- BaPdAs (11$\bar{2}$0) (No. 187), film 10.8 angstroms in thickness: PBEsol+SOC surface energy γ 0.90 J/m2
- CoBr2 (P-3m1), (01-12) surface: r2SCAN+rVV10 surface energy γ 0.44 J/m2
- CaHgBr$_{2}$ (11$\bar{2}$0) (No. 166), film 10.4 angstroms in thickness: DFT (r2SCAN) surface energy γ 0.20 J/m2
- Ga3OCl5 (P-1), (010) surface: r2SCAN+rVV10 surface energy γ 0.12 J/m2
- Ni$_{5}$Pt$_{4}$ (110) (No. 139): DFT (r2SCAN) surface energy γ 1.94 J/m2
- BiAsO3 (Pna21), (021) surface: DFT (r2SCAN) (remark: may be polar) surface energy γ 0.40 J/m2
- Sc2Ni2In (P4/mbm), (100) surface, ending in Sc over Ni: DFT (r2SCAN) surface energy γ 1.58 J/m2
- Pu2C3-type yttrium sesquicarbide (110): DFT (r2SCAN) surface energy γ 1.10 J/m2
- orthorhombic osmium diboride (001), top layer Os, then 2 B: DFT (r2SCAN) surface energy γ 3.10 J/m2
- Ca$_{7}$Mg$_{4}$CdO$_{12}$ (10$\bar{1}$1) (No. 156): DFT (r2SCAN) surface energy γ 0.76 J/m2
- Ti$_{4}$GeN$_{3}$ (20$\bar{2}$3) (No. 194): DFT (r2SCAN) surface energy γ 1.89 J/m2
- beta-antimony trioxide (010), top layer O, then Sb: DFT (r2SCAN) surface energy γ 0.30 J/m2
- MgBeGa (Pnma), (101) surface: DFT (r2SCAN) surface energy γ 0.95 J/m2
- MgGeTeO6 (P42nm), (111) surface: DFT (r2SCAN) (remark: may be polar) surface energy γ 1.47 J/m2
- Lu$_{2}$CdS$_{4}$ thiospinel (111): DFT (r2SCAN) surface energy γ 0.84 J/m2
- Zr$_{5}$Pt$_{3}$ (10$\bar{1}$0) (No. 193): DFT (r2SCAN) surface energy γ 1.83 J/m2
- SrPt$_{2}$ZnGe (100) (No. 119), film 8.7 angstroms in thickness: DFT (PBEsol) surface energy γ 1.06 J/m2
- SrPd2Ga2 (P4/nmm), (101) surface: DFT (r2SCAN) surface energy γ 1.05 J/m2
- mackinawite (iron(II) sulfide) (No. 129), (001) surface, top layer S, then 2 Fe: r2SCAN+rVV10 surface energy γ 0.18 J/m2
- In$_{4}$Ga$_{3}$P$_{3}$Se$_{6}$ (010) (No. 22): r2SCAN+rVV10 surface energy γ 0.56 J/m2
- Ba$_{6}$ThO$_{8}$ (111) (No. 225): DFT (r2SCAN) surface energy γ 0.68 J/m2
- MnP-type IrSi (Pnma), (110) surface, 9.8 Å film: PET-MAD-S 1.6 (machine-learned potential) surface energy γ 2.29 J/m2
- Zr2TiC2 (C2/m), (131) surface: DFT (r2SCAN) surface energy γ 1.87 J/m2
- LaIr$_{2}$Ge$_{2}$ (100) (No. 129), film 4.3 angstroms in thickness: hybrid DFT (HSE06) (remark: doubtful: it includes the strain energy of another functional's geometry) surface energy γ 1.44 J/m2